Computed values

Ir3SeSTe4 (space group Cm); MS1 (remark: doubtful: it includes the strain energy of another functional's geometry); formation energy: -0.29 eV per atom